Within PBEsol, HfMo3N4 [#164] is found to have a unit cell volume of 81.53 Å³, a number of atoms in the cell of 8 and a volume per atom of 10.19 Å³.
LaBi8Fe7(BO3)16 [#2] was studied in r²SCAN+U, where its cell volume V equals 889.6 Å³ and its number of atoms in the cell equals 80.
Within MACE-MPA-0 (machine-learned potential), Pb2HfZrO6 [#146] (remark: doubtful: it relaxed to a cell whose proportions differ from the given one's by over 8%) is found to have a volume of the conventional unit cell (hexagonal axes) of 588.1 Å³ and a number of formula units Z of 3.
PtAlSi [#216] was studied in PBEsol, where its cell volume V equals 194.4 Å³, its number of atoms in the cell equals 12 and its volume per atom equals 16.20 Å³.